Computed values

MACE-MPA-0 (machine-learned potential) predicts that anti-ReO3-type Na3N has a formation energy from the elements of 0.19 eV atom⁻¹.

PBEsol predicts that the (010) face of HfPd6Zn5 (space group Cmmm) (d_slab = 18.1 Å) has a N(E) within ~0.2 eV of EF of 0.456 states/eV per atom.

LDA predicts that the (100) face of Sc2S3 (space group Fddd) (d_slab = 3.7 Å) has a conduction band minimum below the vacuum level of 4.49 eV.

r²SCAN gives RbMgPO4 (space group Pna21) an average atomic basin volume of rubidium from Bader analysis of 27.1 Å3, an average atomic basin volume of magnesium from Bader analysis of 5.1 Å3, an average atomic basin volume of phosphorus from Bader analysis of 2.8 Å3 and an average atomic basin volume of oxygen from Bader analysis of 18.5 Å3.

r²SCAN gives Sc3NiRh2Sn3 (space group P-62m) a compression modulus of 125 GPa.

r2SCAN+rVV10 gives C9H12O8Zn (space group P-1) a hole effective mass at 6° from the a axis of 15 m₀ and a hole effective mass at 19° from the b axis of 33 m₀.

evGW@r2SCAN gives ordered GeSe0.75Te0.25 (space group Pm) (uniaxial [010] strain of +1.6%, laterally clamped) a theoretical band gap Eg of 1.22 eV.

r²SCAN predicts that Y4Ir2Au (space group R-3m) has a worst-axis ρ0λ of 17.2 ×10⁻¹⁶ Ω m².

r2SCAN+rVV10 predicts that AuBiSb2 (space group C2/m) has an average volume per atom of 26.8 Å³/atom.

r²SCAN gives Sc5CoCu4 (space group P4/mmm) a distance between the nearest scandium and cobalt atoms of 2.74 angstrom and a distance between the nearest scandium and copper atoms of 2.79 angstrom.

PBEsol+DMFT gives TaV2SiC4 (space group P3m1) (at a pressure of 4.5 GPa) a largest local d moment surviving at long times in the paramagnet of 0.128 μB, a largest instantaneous d-electron local moment of 1.677 μB and a quasi-particle mass in units of the bare band mass of 1.107.

r²SCAN predicts that Ba2Hf3O8 (space group C2/m) has a G of 42.3 GPa, a Young's modulus (Y) of 113 GPa, a Poisson coefficient of 0.33, a density of 7.31 g/cc, a modulus of hydrostatic compression of 109 GPa and a universal anisotropy index A^U of 1.1.

r²SCAN gives Rb2HgSnTe4 (space group I-42m) (remark: signs depend on the cell's orientation) a d14 (SHG) of -86.1 pm/V.

r²SCAN predicts that Pt7SnGe2 (space group I4/mmm) (remark: metallic, and in good metals electrons carry most of the heat) has a Pugh ratio (K/G) of 3.59, a speed of longitudinal sound waves of 4.17 km/s, a sound velocity vT (shear mode) of 1.88 km/s, a vm of 2.12 km/s, a Debye characteristic temperature of 248 K and a glass limit of κ_lat of 0.68 W/mK.

SevenNet-0 (machine-learned potential) predicts that In4SiO8 (space group C2/m) has a wavenumber of the lowest-lying optical phonon at the Brillouin zone centre (negative if imaginary) of -282.8 1/cm.

HSE06 gives RuPt3Al4 (space group P4/mmm) a theoretical band gap Eg of 0.00 eV.

r²SCAN predicts that Ba2Ca (space group Pnma) has a plasma frequency of 1.16 eV, a vF,rms of 1.72 ×10⁵ m/s, an electrical resistivity times electron MFP of 68.7 ×10⁻¹⁶ Ω m², a minimum plasma frequency of 1.03 eV, an ωp,max of 1.34 eV and a figure of merit ρλ along the optimal transport axis of 52.0 ×10⁻¹⁶ Ω m².

r²SCAN gives Tm2Pt (space group Pnma) a G of 27.7 GPa, a Young's modulus (Y) of 74.6 GPa, a Poisson coefficient of 0.35, a density of 12.5 g/cc, a modulus of hydrostatic compression of 81.8 GPa and a universal anisotropy index A^U of 0.41.

r²SCAN predicts that In2Ti2O7 (space group C2/m) has a depth of the hole polaron level of 1.70 eV, a STH binding energy of 0.47 eV and an energy level above the VBM of a hole self-trapped on O of 1.70 eV.

r2SCAN+rVV10 with HSE06 band edges predicts that the Fe_Pb defect in galena (PbS) (at the chemical potential limit most favorable to the defect) has a defect formation energy of the +1 charge state for EF at the valence band edge of 0.74 eV and a defect formation energy of the 0 charge state for EF at the valence band edge of 1.15 eV.

r2SCAN+rVV10 shifted to the HSE06 gap gives PbYSbI2 (space group P3m1) an ordinary index no at 589 nm (E ⊥ c) of 3.51 and a refractive index along the c axis at 589 nm of 3.31.

r²SCAN gives SrMg2F6 (space group P-31m) a number of 2p electrons per fluorine atom in filled states of 5.8 and a centre of gravity of the occupied F 2p states with respect to the top of the valence band of -0.99 eV.

r²SCAN predicts that MgCu2GeTe3Se (space group Cm) has a directionally averaged hole effective mass (harmonic mean) of 0.301 m₀.

r2SCAN+rVV10 predicts that Ba6AsPo2I3 (space group C2/m) has a worst-axis ρ0λ of 39.2 ×10⁻¹⁶ Ω m².

r²SCAN predicts that Ca2LaRuO6 (space group P-1) (remark: without LO-TO splitting) has a maximum zone-center phonon frequency (no LO-TO splitting) of 698 1/cm.

r²SCAN predicts that PdV2O6 (space group C2/m) has an effective hole mass along a direction tilted 23° from the normal to the a–b plane of 3.1 m₀, a hole effective mass along the b axis of 3.1 m₀ and a m*h (5° off [10−1]) of 24 m₀.

r2SCAN+rVV10 predicts that Pbam Pb3O4(110) on Fm-3m CaF2(111), fit 2 has an ideal work of separation of 0.257 J/m^2, a minimum interfacial distance of 2.81 angstrom and an interfacial dipole energy of 0.194 eV.

r²SCAN gives BaCu2Al3 (space group P6/mmm) a spectral extent of optical hyperbolicity of 0.00 eV and an average interband ε₂ between 800 and 2500 nm of 32.

r2SCAN with HSE06 band edges predicts that Zr on Y's site in NaY(PO4)F (space group C2/m) has a spectral width of the emission at T = 300 K (h⁺ capture, initial q = 0) of 0.77 eV.

HSE06 + spin-orbit coupling predicts that In0.0625Ga0.9375As/Zn0.6875Mg0.3125Se on GaAs(110) (remark: this method failed a lab check: barrier for electrons) has a band offset CBM(Zn0.6875Mg0.3125Se) − CBM(In0.0625Ga0.9375As) of 0.182 eV.

r2SCAN + spin-orbit coupling gives CaAg2GeSe4 (space group I222) (remark: The undoped crystal's own electrons and holes change the coefficient by 10 μV/K or more up to 10¹⁸ per cm³ at 300 K, up to 10¹⁹ at 600 K and up to 10¹⁹ at 900 K, and the second set's often at heavier doping and lower temperature too. Those values hang on the gap, and on giving electrons and holes the same relaxation time. r2SCAN usually makes a gap too narrow. HSE06 gives these bands a gap of 0.63 eV) an intrinsic σ/τ along c at 300 K of 0.034 ×10¹⁸ per Ω m s, an intrinsic σ/τ along c at 600 K of 0.62 ×10¹⁸ per Ω m s and an intrinsic σ/τ along c at 900 K of 2.1 ×10¹⁸ per Ω m s.

r2SCAN+rVV10 with HSE06 band edges gives Pa-3 PdSb2(100) on Fd-3m Si(111) (remark: this method failed a lab check: a barrier's change between two metals on one substrate) an n-type SBH of 0.68 eV and a p-type SBH of 0.44 eV.